With PBEsol, we obtain for tetra-auricupride (AuCu) a cell volume of 28.85 Å³ and a number of formula units Z of 1. Calculations on cubic NiCuGaAl (F-43m) with HSEsol+SOC yield a unit cell volume of 194.2 Å³ and a number of atoms in the cell of 16.